tetragonal intermetallic TaIrCu2 (I4/mmm, tetragonal)
functional: vdW-DF
unit cell volume (Z = 2): 117.7 Å³

tetragonal strontium nickel phosphide (SrNi2P2) (I4/mmm, tetragonal)
functional: GGA-PBEsol
unit cell volume (10 atoms): 159.6 Å³
volume per atom: 15.96 Å³

tetragonal intermetallic MgNi6Ga (P4/mmm, tetragonal)
functional: HSE
unit cell volume: 92.90 Å³
number of formula units Z: 1

triclinic Fe7Al(PO4)8 (P1, triclinic)
functional: r²SCAN+U
unit cell volume: 764.6 Å³
number of atoms in the cell: 48

orthorhombic intermetallic CoNi3Al3 (Imm2, orthorhombic)
functional: EAM (force field)
unit cell volume (14 atoms): 163.7 Å³

rhombohedral VNbCP (R3m, rhombohedral)
functional: PET-OMAD-S (machine-learned potential)
unit cell volume (hexagonal axes, 12 atoms): 147.0 Å³
volume per atom: 12.25 Å³

orthorhombic SiCO4 (C2221, orthorhombic)
functional: GGA-PBEsol
unit cell volume: 244.7 Å³
number of atoms in the cell: 24
volume per atom: 10.20 Å³

hexagonal Mn3Ge (P63/mmc)
functional: r²SCAN
unit cell volume (Z = 2): 109.3 Å³

monoclinic intermetallic Ba7PtAu3 (Cm, monoclinic)
functional: r²SCAN
unit cell volume (Z = 2): 901.3 Å³

rhombohedral intermetallic ScTaPd2Sn2 (R3m, rhombohedral)
functional: PET-OMat-S (machine-learned potential)
unit cell volume (hexagonal axes): 377.4 Å³
number of formula units Z: 3

monoclinic zinc manganese palladium oxide (Zn2MnPd2O8) (C2/m, monoclinic)
functional: r²SCAN
unit cell volume: 283.1 Å³
number of formula units Z: 2

monoclinic magnesium mercury sulfide (MgHg2S3) (Cm, monoclinic)
functional: HSE
unit cell volume (24 atoms): 596.8 Å³

W2MoGe (P4/nmm)
functional: r²SCAN
unit cell volume: 123.8 Å³
number of formula units Z: 2

TaRu5 (Cmmm)
functional: GGA-PBEsol
unit cell volume: 168.8 Å³
number of atoms in the cell: 12

tetragonal LaSb2O4Cl (P4/mmm, tetragonal)
functional: r²SCAN
unit cell volume: 134.0 Å³
number of formula units Z: 1

monoclinic Mn3Cr(PO4)4 (Pm, monoclinic)
functional: r²SCAN+U
unit cell volume (24 atoms): 269.8 Å³

tetragonal tungsten trisulfide (WS3) (P4/ncc, tetragonal)
functional: PET-OMat-S (machine-learned potential)
remark: doubtful: it relaxed to a cell whose proportions differ from the given one's by over 8%
unit cell volume: 446.5 Å³
number of formula units Z: 4

HfTiO4 (Pmc21)
functional: MACE-MPA-0+D3(BJ) (machine-learned potential)
unit cell volume: 226.9 Å³
number of atoms in the cell: 12

MgHgZn2Te4 (I-42m)
functional: PET-OMat-S+D3(BJ) (machine-learned potential)
unit cell volume (16 atoms): 495.8 Å³

terbium iron garnet (Tb3Fe5O12)
functional: AM05
unit cell volume: 1853 Å³
number of atoms in the cell: 160

monoclinic Zr2MoCN (C2, monoclinic)
functional: MACE-MPA-0 (machine-learned potential)
unit cell volume: 271.9 Å³
number of atoms in the cell: 20

rhombohedral intermetallic LaV2Fe9 (R-3m, rhombohedral)
functional: r²SCAN
unit cell volume (hexagonal axes): 510.5 Å³
number of formula units Z: 3
volume per atom: 14.18 Å³

monoclinic ordered In0.2Ga0.2Al0.6As (Cm, monoclinic)
functional: GGA-PBEsol
unit cell volume: 476.7 Å³
number of atoms in the cell: 20

orthorhombic MnOF (Imma, orthorhombic)
functional: r²SCAN+U
unit cell volume: 149.5 Å³
number of formula units Z: 4